Simulation summary

Task: estimate the DFT (r2SCAN) result for YSc [No. 62].
Answer: ω<sub>p</sub> 2.67 eV, RMS Fermi velocity 3.03 ×10⁵ m/s, ρ·λ 21.8 ×10⁻¹⁶ Ω m², lowest Drude plasma frequency 2.29 eV, Drude plasma energy (maximum over directions) 3.30 eV and ρλ along the most favorable axis 14.5 ×10⁻¹⁶ Ω m²

Task: estimate the DFT (r2SCAN) result for Sc4GeC2Sb [P-6m2].
Answer: ω<sub>p</sub> 4.69 eV, RMS Fermi velocity 6.75 ×10⁵ m/s, ρ·λ 18.5 ×10⁻¹⁶ Ω m², lowest Drude plasma frequency 0.95 eV, Drude plasma energy (maximum over directions) 5.70 eV and ρλ along the most favorable axis 12.8 ×10⁻¹⁶ Ω m²

Task: estimate the DFT (r2SCAN) result for Sc<sub>3</sub>PdAu<sub>2</sub>In<sub>3</sub> [No. 189].
Answer: ω<sub>p</sub> 3.09 eV, RMS Fermi velocity 4.40 ×10⁵ m/s, ρ·λ 24.2 ×10⁻¹⁶ Ω m², lowest Drude plasma frequency 1.39 eV, Drude plasma energy (maximum over directions) 4.98 eV and ρλ along the most favorable axis 9.90 ×10⁻¹⁶ Ω m²

Q: What does DFT (r2SCAN) give for MgRhCuGa [No. 47]?
A: The ω<sub>p</sub> is 6.30 eV, the RMS Fermi velocity is 6.70 ×10⁵ m/s, the ρ·λ is 9.28 ×10⁻¹⁶ Ω m², the lowest Drude plasma frequency is 5.02 eV, the Drude plasma energy (maximum over directions) is 7.10 eV and the ρλ along the most favorable axis is 7.45 ×10⁻¹⁶ Ω m².